First-principles data

SnSe3 (space group P21/m) by optB86b-vdW → volume 27.5 Å³/atom
Sr3Ga2Ge3 (space group Cmcm) by r2SCAN → mean interband ε2 from 800 to 2500 nm 19
YPo (space group Fm-3m), (001) surface, 12.5 Å film by r2SCAN → mean distance to the nearest neighbour 3.155 Å, distance between the film's outermost nuclei 10.61 Å, shortest distance between two atoms 3.116 Å
TlKHgTe (space group F-43m) by r2SCAN → lowest optical phonon at the zone centre (negative if imaginary) 38.14 cm⁻¹
CdI2-type SiS2, uniaxial [11-20] strain of -0.5% by r2SCAN+D3(BJ) → lowest optical phonon at the zone centre (negative if imaginary) 241.0 cm⁻¹, mean lattice thermal conductivity at 300 K 26.72 W/(m K), lattice thermal conductivity across the c axis at 300 K 38.62 W/(m K), lattice thermal conductivity along the c axis at 300 K 2.918 W/(m K), mean lattice thermal conductivity at 300 K with a single isotope of each element 27.11 W/(m K)
Li4Ni2Fe3CrO10 (space group P-1) by r2SCAN+U → formation energy -1.86 eV/atom
La2ScZnO (space group P4/mmm) by r2SCAN → width of hyperbolic range 0.00 eV, mean interband ε2 from 800 to 2500 nm 30
C15H7BBr4F2N2 (space group C2/c) by HSE06 → theoretical band gap 2.22 eV
ScBr2I (space group C2/m) by HSE06+D3 → volume 34.7 Å³/atom
BaCaZn4 (space group Immm) by r2SCAN → interband ε2 (3 eV) 4.7, interband ε2 (5 eV) 4.5
Zr2Pt2Bi (space group P4/mbm) by r2SCAN → reflectance (450 nm) 54 %, reflectance (550 nm) 59 %, reflectance (633 nm) 60 %, reflectance (650 nm) 60 %
AgAlSiS4 (space group I-4) by r2SCAN (remark: signs depend on the cell's orientation) → ions' part of the Pockels coefficient (r41) 1.33 pm/V, ions' part of the Pockels coefficient (r63) 0.73 pm/V, ions' part of the Pockels coefficient (r13) 0.39 pm/V, ions' part of the Pockels coefficient (r51) 0.65 pm/V
CuPN2 (space group I-42d) by r2SCAN → volume 9.6 Å³/atom
C4H6N2O7SSr (space group P-1) by HSE06 → theoretical band gap 4.42 eV
CuAs2O4 (space group P42/mbc), 300 K by r2SCAN → lattice thermal conductivity (a) 0.79 W/(m K), lattice thermal conductivity (b) 0.79 W/(m K), lattice thermal conductivity (c) 4.8 W/(m K)
CdZn4Te4Se (space group Imm2), F on Se's site by r2SCAN+rVV10 with HSE06 band edges → zero phonon line (electron capture at charge 0) 1.15 eV, mean phonon energy (electron capture at charge 0) 14 meV